PuNiBa2O6 (Fm-3m) by r2SCAN+U → NV (300 K) 5.5e+19 cm⁻³, VB1–VB2 splitting in the spin channel of the VBM 1.01 eV, magnitude of the VBM offset between spin channels 1.37 eV
In0.3125Al0.6875P/GaAs heterostructure (substrate: GaAs(110)) by HSE06 with spin–orbit coupling → CBO (GaAs relative to In0.3125Al0.6875P) -0.051 eV, VBO (In0.3125Al0.6875P relative to GaAs) -0.816 eV, calculated energy gap of In0.3125Al0.6875P 2.172 eV, calculated energy gap of GaAs 1.304 eV